Task: estimate the r2SCAN+rVV10 with HSE06 band edges result for monolayer Bi₂Te₂Se stacked on monolayer Bi₂Te₃.
Answer: band offset CBM(Bi₂Te₂Se) − CBM(Bi₂Te₃) 0.0899 eV

Task: estimate the SG4 result for LaLuAg₂Cu₂Zn₆ [Imm2, #44].
Answer: formation energy -0.3 eV atom⁻¹

Task: estimate the r2SCAN+rVV10 result for gallium antimonide.
Answer: effective mass of electrons 0.04 mₑ
Measurements on it find an electron mass of 0.042 m_e (averaged).

Task: estimate the r2SCAN+rVV10 result for CsRbThCl₆ [P3̄1c, #163].
Answer: formation energy -2.5 eV atom⁻¹

Q: What does DFT (PBEsol) give for NbVO₅ [Pmn2₁, #31] (+2.4% biaxial strain in the (001) plane, other dimensions held)?
A: The softest optical mode frequency at q = 0 (negative if unstable) is -76.10 1/cm, the ε_∞ (isotropic average) is 5.386 and the n_∞ (orientational average) is 2.321.

Q: What does DFT (r2SCAN) give for Ba3SrSi2 [Pmc21]?
A: The C44 is 13.7 GPa, the C55 is 18.3 GPa and the C66 is 7.9 GPa.

Task: estimate the PBEsol+DMFT result for a titanium substitutional on copper in delafossite LaCuO₂ (1 in 8).
Answer: long-time d-shell moment in the paramagnet (maximum over sites) 1.036 μ_B and maximum short-time (τ = 0) d-shell moment 1.425 μ_B

Task: estimate the DFT (PBEsol) result for RuIr [P-6m2].
Answer: density of states N(E) averaged over approximately E_F ± 0.2 eV 0.872 states/eV per atom, mean Fermi velocity ⟨v_F⟩ 5.572 10⁵ m/s, Drude ħω_p (rms average over x, y and z) 8.125 eV, ω_p (basal plane) 8.170 eV, Drude plasma frequency for light polarized along c 8.034 eV and ⟨ρλ⟩ (orientational average) 5.005 10⁻¹⁶ Ω m²